Q: What does r2SCAN give for CuTlPO4 (C2/c, monoclinic) (at 300 K)?
A: The median mean free path (MFP) of heat-conducting phonons is 2.9 nm, the median phonon group velocity (heat-carrying modes) is 1.5 km s⁻¹ and the median heat-carrier lifetime is 3.2 ps.

Task: estimate the r²SCAN+rVV10 result for EuLaI4 (C2/c, monoclinic) (at 600 K).
Answer: median mean free path (MFP) of heat-conducting phonons 6.3 nm, median phonon group velocity (heat-carrying modes) 1.5 km s⁻¹ and median heat-carrier lifetime 3.7 ps

Q: What does r2SCAN give for half-Heusler FeTaSb (F-43m, cubic) (at 600 K)?
A: The median mean free path (MFP) of heat-conducting phonons is 30 nm, the median phonon group velocity (heat-carrying modes) is 2.8 km s⁻¹ and the median heat-carrier lifetime is 10 ps.

Q: What does r²SCAN+U give for Ni4MgO8 (R-3m, rhombohedral) (at 300 K)?
A: The median mean free path (MFP) of heat-conducting phonons is 76 nm, the median phonon group velocity (heat-carrying modes) is 4.5 km s⁻¹ and the median heat-carrier lifetime is 15 ps.

Q: What does r²SCAN+rVV10 give for ordered Ba0.8Ca0.2Se (R-3m, rhombohedral) (at 600 K)?
A: The median mean free path (MFP) of heat-conducting phonons is 11 nm, the median phonon group velocity (heat-carrying modes) is 1.7 km s⁻¹ and the median heat-carrier lifetime is 6.4 ps.

Task: estimate the r²SCAN+rVV10 result for CoTmCsS3 (Cmcm, orthorhombic) (at 300 K).
Answer: median mean free path (MFP) of heat-conducting phonons 19 nm, median phonon group velocity (heat-carrying modes) 1.7 km s⁻¹ and median heat-carrier lifetime 12 ps

Task: estimate the r²SCAN+U result for Mn2Ca3Si3O12 (I41/a, tetragonal) (at 600 K).
Answer: median mean free path (MFP) of heat-conducting phonons 7.3 nm, median phonon group velocity (heat-carrying modes) 4.0 km s⁻¹ and median heat-carrier lifetime 1.5 ps

Task: estimate the r²SCAN+U result for magnesium manganese orthosilicate olivine (at 600 K).
Answer: median mean free path (MFP) of heat-conducting phonons 8.9 nm, median phonon group velocity (heat-carrying modes) 3.7 km s⁻¹ and median heat-carrier lifetime 2.3 ps

Q: What does r2SCAN give for rock-salt gallium monotelluride (at 300 K)?
A: The median mean free path (MFP) of heat-conducting phonons is 4.9 nm, the median phonon group velocity (heat-carrying modes) is 1.9 km s⁻¹ and the median heat-carrier lifetime is 2.5 ps.

Q: What does r²SCAN+U give for SnIn2NiO6 (R3, rhombohedral) (at 600 K)?
A: The median mean free path (MFP) of heat-conducting phonons is 39 nm, the median phonon group velocity (heat-carrying modes) is 3.1 km s⁻¹ and the median heat-carrier lifetime is 10 ps.

Task: estimate the r2SCAN result for RhBiSr3O6 (R-3c, rhombohedral) (at 600 K).
Answer: median mean free path (MFP) of heat-conducting phonons 11 nm, median phonon group velocity (heat-carrying modes) 2.5 km s⁻¹ and median heat-carrier lifetime 3.9 ps

Task: estimate the r2SCAN result for RhAlBiO6 (P-31c, trigonal) (at 600 K).
Answer: median mean free path (MFP) of heat-conducting phonons 31 nm, median phonon group velocity (heat-carrying modes) 3.2 km s⁻¹ and median heat-carrier lifetime 9.0 ps

Task: estimate the r2SCAN result for orthorhombic BaSi2 (Pnma) (at 600 K).
Answer: median mean free path (MFP) of heat-conducting phonons 16 nm, median phonon group velocity (heat-carrying modes) 2.2 km s⁻¹ and median heat-carrier lifetime 7.4 ps

Task: estimate the r2SCAN result for AgSr2F6 (Cmce, orthorhombic) (at 300 K).
Answer: median mean free path (MFP) of heat-conducting phonons 43 nm, median phonon group velocity (heat-carrying modes) 2.4 km s⁻¹ and median heat-carrier lifetime 15 ps

Task: estimate the r²SCAN+rVV10 result for V4S9Br4 (P4/nmm) (at 300 K).
Answer: median mean free path (MFP) of heat-conducting phonons 25 nm, median phonon group velocity (heat-carrying modes) 1.7 km s⁻¹ and median heat-carrier lifetime 14 ps

Q: What does r²SCAN+rVV10 give for Bi2Sr3Ba3N2 (P63/mmc, hexagonal) (at 300 K)?
A: The median mean free path (MFP) of heat-conducting phonons is 4.1 nm, the median phonon group velocity (heat-carrying modes) is 1.7 km s⁻¹ and the median heat-carrier lifetime is 3.8 ps.

Q: What does r²SCAN+U give for VYF5 (C2/c, monoclinic) (at 300 K)?
A: The median mean free path (MFP) of heat-conducting phonons is 13 nm, the median phonon group velocity (heat-carrying modes) is 3.3 km s⁻¹ and the median heat-carrier lifetime is 3.4 ps.

Q: What does r²SCAN+rVV10 give for CsTbS2 (R-3m) (at 600 K)?
A: The median mean free path (MFP) of heat-conducting phonons is 12 nm, the median phonon group velocity (heat-carrying modes) is 2.0 km s⁻¹ and the median heat-carrier lifetime is 5.5 ps.

Task: estimate the r²SCAN+rVV10 result for ZnBeTe2 (P-4m2) (at 300 K).
Answer: median mean free path (MFP) of heat-conducting phonons 120 nm, median phonon group velocity (heat-carrying modes) 2.1 km s⁻¹ and median heat-carrier lifetime 46 ps

Q: What does r2SCAN give for YAP (yttrium monoaluminate) (at 300 K)?
A: The median mean free path (MFP) of heat-conducting phonons is 81 nm, the median phonon group velocity (heat-carrying modes) is 4.2 km s⁻¹ and the median heat-carrier lifetime is 14 ps.

Task: estimate the r²SCAN+U result for SrCo2(PO4)2 (P-1) (at 600 K).
Answer: median mean free path (MFP) of heat-conducting phonons 15 nm, median phonon group velocity (heat-carrying modes) 2.6 km s⁻¹ and median heat-carrier lifetime 4.1 ps

Q: What does r2SCAN give for SnAl2O4F2 (Pnma, orthorhombic) (at 300 K)?
A: The median mean free path (MFP) of heat-conducting phonons is 46 nm, the median phonon group velocity (heat-carrying modes) is 3.3 km s⁻¹ and the median heat-carrier lifetime is 13 ps.

Q: What does r2SCAN give for barium yttrium oxide (BaY2O4) (Cmcm, orthorhombic) (at 600 K)?
A: The median mean free path (MFP) of heat-conducting phonons is 14 nm, the median phonon group velocity (heat-carrying modes) is 3.0 km s⁻¹ and the median heat-carrier lifetime is 4.7 ps.

Q: What does r2SCAN give for double perovskite OsInCa2O6 (at 600 K)?
A: The median mean free path (MFP) of heat-conducting phonons is 16 nm, the median phonon group velocity (heat-carrying modes) is 3.1 km s⁻¹ and the median heat-carrier lifetime is 4.2 ps.